Computed values

Task: estimate the DFT (r2SCAN) result for orthorhombic intermetallic Ta2NiPt3 in Pmmm.
Answer: bulk modulus B 259 GPa